First-principles data

r2SCAN+U gives monoclinic UCs<sub>2</sub>Cl<sub>7</sub> (C2/c) a unit-cell volume of 1378 Å³ and a number of atoms in the cell of 40.
r2SCAN predicts that Ag2PdO2 (Immm) has a unit-cell volume of 136.5 Å³, a number of formula units Z of 2 and a volume per atom of 13.65 Å³.
r2SCAN predicts that Tl2SnMg2Te4 (C2/m) has a unit-cell volume (Z = 2) of 612.6 Å³ and a volume per atom of 34.03 Å³.
r2SCAN gives triclinic TlScLi<sub>2</sub>S<sub>2</sub>Se<sub>2</sub> (P1) a unit-cell volume (8 atoms) of 200.4 Å³.
PBE predicts that tetragonal In<sub>2</sub>Co<sub>9</sub>Y (P4/mbm) has a unit-cell volume (24 atoms) of 329.0 Å³.
r2SCAN gives tetragonal Zn<sub>4</sub>AgMg<sub>5</sub> (P4/mmm) a unit-cell volume (Z = 1) of 175.0 Å³.
PBEsol+D3(BJ) gives monoclinic ordered Si<sub>0.5</sub>Sn<sub>0.5</sub> (Cm) a unit-cell volume (12 atoms) of 312.3 Å³ and a volume per atom of 26.03 Å³.
r2SCAN gives trigonal Ga<sub>3</sub>Ni<sub>2</sub> (P-3m1) a unit-cell volume (Z = 1) of 67.95 Å³.
PBEsol predicts that orthorhombic Rh<sub>3</sub>V<sub>2</sub> (Immm) has a unit-cell volume of 133.1 Å³, a number of atoms in the cell of 10 and a volume per atom of 13.31 Å³.
r2SCAN predicts that orthorhombic AgRb<sub>2</sub>BrF<sub>8</sub> (Immm) has a unit-cell volume of 399.4 Å³, a number of atoms in the cell of 24 and a volume per atom of 16.64 Å³.
PET-OMat-S (machine-learned potential) predicts that orthorhombic NiPd<sub>2</sub>Co<sub>3</sub> (Imma) (remark: doubtful: it relaxed to a cell whose proportions differ from the given one's by over 8%) has a unit-cell volume (24 atoms) of 300.2 Å³ and a volume per atom of 12.51 Å³.
optPBE-vdW gives ceria (CeO<sub>2</sub>) (Fm-3m) a unit-cell volume of 164.9 Å³ and a number of formula units Z of 4.
r2SCAN gives hexagonal Co<sub>6</sub>MnAs<sub>4</sub> (P-6m2) a unit-cell volume of 139.0 Å³ and a number of atoms in the cell of 11.
LDA predicts that trigonal Mg<sub>3</sub>HgS<sub>2</sub>Te<sub>2</sub> (P3m1) has a unit-cell volume of 217.8 Å³, a number of formula units Z of 1 and a volume per atom of 27.23 Å³.
r2SCAN predicts that hexagonal PtFeRe<sub>2</sub> (P-6m2) has a unit-cell volume (Z = 1) of 56.44 Å³ and a volume per atom of 14.11 Å³.
HSE06 gives ZnTe (P63mc) a unit-cell volume (Z = 6) of 348.2 Å³ and a volume per atom of 29.02 Å³.